| Formula | Space group | System | Functional | Poynting-vector walk-off ρ (optimal PM direction, λ = 1550 nm) [degrees] | Birefringence (λ = 1550 nm) | Shortest wavelength generated by phase-matched frequency doubling [nm] |
|---|---|---|---|---|---|---|
| ZnMoTeO6 | P2_12_12, no. 18 | wavelength: 1550 | crystal optics for second-harmonic generation (r²SCAN's bands, shifted to HSE06's gap) | 7.8 | 0.262 | 302 |